First-principles data

K3HoY2Se6 [C2/m] was studied in r2SCAN+rVV10, where its volume of the unit cell equals 681.6 Å³ and its number of formula units Z equals 2.
tetragonal WO₃ [P4/nmm, tetragonal] was studied in hybrid DFT (HSE06), where its volume of the unit cell equals 111.0 Å³, its number of formula units Z equals 2 and its volume per atom equals 13.88 Å³.
ScNaF₄ [R3̄m, rhombohedral] was studied in PET-MAD-S 1.6 (machine-learned potential), where its volume of the unit cell (hexagonal axes) equals 216.6 Å³ and its number of atoms in the cell equals 18.
Within hybrid DFT (HSE06), Sr₇HgZn₁₆O₂₄ [P2/m, monoclinic] is found to have a volume of the unit cell (Z = 1) of 593.8 Å³.
TaCrN₂ [P3m1, trigonal] was studied in DFT (PBEsol), where its volume of the unit cell (Z = 1) equals 45.51 Å³.
ZrSiGe₂ [P3m1, trigonal] was studied in DFT (PBEsol), where its volume of the unit cell equals 198.5 Å³ and its number of atoms in the cell equals 8.
BiScSTe₂ [R3m, rhombohedral] was studied in r2SCAN+D3(BJ), where its volume of the unit cell (hexagonal axes, Z = 6) equals 873.9 Å³ and its volume per atom equals 29.13 Å³.
Within PBE+U, BaCoPO5 [C2] is found to have a volume of the unit cell (48 atoms) of 716.2 Å³.
Within DFT (PBE), Sr₂NiOsO₆ [P4/mmm, tetragonal] is found to have a volume of the unit cell (10 atoms) of 123.3 Å³.
In₅PSb₄ [Cmmm, orthorhombic] was studied in DFT (r2SCAN), where its volume of the unit cell equals 551.8 Å³ and its number of formula units Z equals 2.
Within hybrid DFT (HSE06), ordered In₀.₂₅Ga₀.₇₅As [Pmm2, orthorhombic] is found to have a volume of the unit cell (8 atoms) of 193.9 Å³ and a volume per atom of 24.24 Å³.
SrPdO₃ [P6₃22, hexagonal] was studied in DFT (PBEsol), where its volume of the unit cell equals 149.3 Å³ and its number of formula units Z equals 2.